tetragonal AgY₅Zn₄ (space group P4/mmm, #123) by r²SCAN -> C11 101 GPa, C12 50.0 GPa, C13 50.0 GPa, C33 99.0 GPa, C44 44.4 GPa, C66 45.6 GPa
NiSnP (space group P21/c) by r²SCAN -> σ_abs/V for a small spherical nanoparticle in water at λ = 400–700 nm 8.9 μm²/μm³, σ_abs/V for a small spherical nanoparticle in water at λ = 700–1350 nm 2.6 μm²/μm³
Ti2NiZn3 (space group P6/mmm) by r²SCAN -> Fermi-level DOS projected onto Ti 3d orbitals (per eV per Ti atom) 1.04, Fermi-level DOS projected onto Ni 3d orbitals (per eV per Ni atom) 0.53, Fermi-level DOS projected onto Zn 3d orbitals (per eV per Zn atom) 0.015
tetragonal NbP(103) deposited on monoclinic La₂Si₂O₇(100) by r2SCAN+rVV10 -> shortest distance across the interface 2.07 Å, interface dipole barrier 1.19 eV
non-crystalline (In₂O₃)₀.₇₁(ZnO)₀.₂₉ by r2SCAN+rVV10 (remark: a learned potential made the glass; this method failed its lab check; its conductivities tend to be low) -> κAF(600 K) 0.913 W/(m·K)
tetragonal AlB₂Mn₅Ta₂ (space group P4/mbm, #127) by r²SCAN -> Ta spin moment magnitude (with SOC) 0.38 μB, total spin magnetization with SOC 7.40 μB per formula unit
tetragonal Bi₂F₂OSr₂Ti₂ (space group I4/mmm, #139) by r²SCAN -> Bi quadrupolar coupling magnitude 159 MHz, highest zero-field quadrupole resonance frequency of the Bi nuclei 25.8 MHz, electric field gradient Vzz at Ti 6.28 ×10²¹ V/m², EFG asymmetry parameter η at the Ti site 0.05, Ti quadrupolar coupling magnitude 37.5 MHz, highest zero-field quadrupole resonance frequency of the Ti nuclei 8.04 MHz
monoclinic Al₂Ga₃P₃Se₃ (space group Pm, #6) by HSEsol -> hole effective mass (harmonic mean over directions) 0.653 mₑ, isotropic shear modulus μ (Hill approximation) 35.74 GPa, Young's modulus (Voigt–Reuss–Hill average) 89.85 GPa, highest Γ-point phonon frequency of the simulation cell 455.8 cm⁻¹, energy of mixing ΔE_mix (reference states: Ga₅P₃Se₃ and Al₅P₃Se₃, both in space group Pmm2) -3.626 meV per atom, Poisson's ratio νH in the Hill approximation 0.257